First-principles data

We ran hybrid DFT (HSE06) on AuNiS2 (space group R-3m) and found that its largest unsigned sphere-projected magnetic moment among nickel sites is 1.13 Bohr magnetons.
We ran hybrid DFT (HSE06) on RuMnNa2O6 (space group P2_1/c) and found that its largest unsigned sphere-projected magnetic moment among manganese sites is 2.50 Bohr magnetons, its largest unsigned sphere-projected magnetic moment among ruthenium sites is 1.04 Bohr magnetons and its largest unsigned sphere-projected magnetic moment among oxygen sites is 0.13 Bohr magnetons.